Simulation summary

Calculations on ScHfN (space group P-6m2) with PBEsol yield a lowest ω_opt(Γ) (< 0 if imaginary) of 44.98 cm⁻¹.
Calculations on fct FePt (+3% uniaxial deformation along [100]) with AM05 yield a lowest ω_opt(Γ) (< 0 if imaginary) of 165.9 cm⁻¹.
With PET-OMat-S (machine-learned potential), we obtain for tetragonal P2Ru2Y (space group I4/mmm, no. 139) (+2.25% shear deformation between [100] and [001]) a lowest ω_opt(Γ) (< 0 if imaginary) of 114.9 cm⁻¹.
With PET-MAD-S 1.6 (machine-learned potential), we obtain for cubic AgInSn (space group F-43m, no. 216) a lowest ω_opt(Γ) (< 0 if imaginary) of 98.89 cm⁻¹.
Calculations on rhombohedral Al2NP (space group R3m, no. 160) with LDA yield a lowest ω_opt(Γ) (< 0 if imaginary) of 151.5 cm⁻¹.
With r2SCAN, we obtain for monoclinic Al2CFe2La2 (space group C2/m, no. 12) ((001) biaxial strain, ε = +1.6%) a lowest ω_opt(Γ) (< 0 if imaginary) of 97.61 cm⁻¹.
Calculations on frankdicksonite (BaF2) (relaxed from C2/m) with r2SCAN yield a lowest ω_opt(Γ) (< 0 if imaginary) of 185.0 cm⁻¹, an isotropic average of the lattice thermal conductivity tensor at 300 K of 7.795 W/(m·K) and an average lattice thermal conductivity of the isotopically pure crystal at 300 K of 7.816 W/(m·K). Experiment gives it a thermal conductivity of 0.11 W/(cm K), or 11 W/(m K) (fluorite, single crystal, 323 K).
With HSE06, we obtain for tetragonal Pd2SbTi (space group P4/mmm, no. 123) a lowest ω_opt(Γ) (< 0 if imaginary) of 53.93 cm⁻¹.
With SevenNet-0+D3(BJ) (machine-learned potential), we obtain for orthorhombic BeHg3S2Se2 (space group Fmm2, no. 42) ((001) biaxial strain, ε = -2%) a lowest ω_opt(Γ) (< 0 if imaginary) of 19.63 cm⁻¹.
Calculations on tetragonal CoGaIr2 (space group P4/mmm, no. 123) with HSE06 (remark: not the ground state; doubtful) yield a lowest ω_opt(Γ) (< 0 if imaginary) of 91.37 cm⁻¹.
Calculations on orthorhombic Cu5PtTaTi (space group Pmm2, no. 25) with PET-OMat-S (machine-learned potential) yield a lowest ω_opt(Γ) (< 0 if imaginary) of 47.55 cm⁻¹.
Calculations on rhombohedral FeTiV3Zr (space group R3m, no. 160) with PET-OMat-S (machine-learned potential) yield a lowest ω_opt(Γ) (< 0 if imaginary) of 129.7 cm⁻¹.
Calculations on rhombohedral CdPb3S2Se2 (space group R-3m, no. 166) with PBEsol yield a lowest ω_opt(Γ) (< 0 if imaginary) of 41.14 cm⁻¹.
With PBEsol, we obtain for LiAu2ZnAl (space group P3m1) a lowest ω_opt(Γ) (< 0 if imaginary) of 71.47 cm⁻¹, an ab-plane electron-phonon resistivity at 300 K of 10.84 uOhm cm, a c-axis ρe-ph at 300 K of 8.150 uOhm cm, a dimensionless electron–phonon coupling λel-ph of 0.454 and an electron mean free path λ (300 K) of 11.39 nm.
Calculations on orthorhombic Al2InP2Sb (space group Imm2, no. 44) with PBEsol yield a lowest ω_opt(Γ) (< 0 if imaginary) of 56.73 cm⁻¹, an isotropic average of the lattice thermal conductivity tensor at 300 K of 19.12 W/(m·K) and an average lattice thermal conductivity of the isotopically pure crystal at 300 K of 19.22 W/(m·K).
Calculations on tetragonal MgSr2Zn (space group P4/mmm, no. 123) with vdW-DF2 yield a lowest ω_opt(Γ) (< 0 if imaginary) of 68.56 cm⁻¹.
With PBEsol, we obtain for NiPdSi2 (space group P4mm) a lowest ω_opt(Γ) (< 0 if imaginary) of 153.2 cm⁻¹, an optical reflectivity at a wavelength of 589 nm of 52.74 %, a refractive index at 589 nm of 3.689, an optical extinction coefficient at a wavelength of 589 nm of 3.039, a refractive index at 193 nm of 1.709 and an optical extinction coefficient at a wavelength of 193 nm of 2.303.
Calculations on rhombohedral NPtTi2 (space group R-3m, no. 166) with PBEsol yield a lowest ω_opt(Γ) (< 0 if imaginary) of 105.6 cm⁻¹, an ab-plane electron-phonon resistivity at 300 K of 17.30 uOhm cm, a c-axis ρe-ph at 300 K of 73.49 uOhm cm, a dimensionless electron–phonon coupling λel-ph of 0.381 and an electron mean free path λ (300 K) of 5.841 nm.
Calculations on cubic Cd3S4Zn (space group P-43m, no. 215) with PBEsol yield a lowest ω_opt(Γ) (< 0 if imaginary) of 54.40 cm⁻¹ and a signed birefringence (nε − nω) of 0.000.
With rVV10, we obtain for trigonal HfI6Ru (space group P-31m, no. 162) ((0001) biaxial strain, ε = -1.5%) a lowest ω_opt(Γ) (< 0 if imaginary) of -46.75 cm⁻¹.
With PET-OMat-S (machine-learned potential), we obtain for α-Co (space group P63/mmc, no. 194) ([1-100] axis strained by +2%, remaining dimensions unchanged) a lowest ω_opt(Γ) (< 0 if imaginary) of 147.4 cm⁻¹.
With MACE-MPA-0 (machine-learned potential), we obtain for tetragonal CoNbTi4 (space group P4/mmm, no. 123) (remark: doubtful: it relaxed to a cell whose proportions differ from the given one's by over 8%) a lowest ω_opt(Γ) (< 0 if imaginary) of 65.40 cm⁻¹.
Calculations on trigonal As2Au2BaCd (space group P-3m1, no. 164) with PET-OMat-S (machine-learned potential) yield a lowest ω_opt(Γ) (< 0 if imaginary) of 35.15 cm⁻¹.
Calculations on Zr2Sn (space group P63/mmc) with HSE06 yield a lowest ω_opt(Γ) (< 0 if imaginary) of 86.50 cm⁻¹.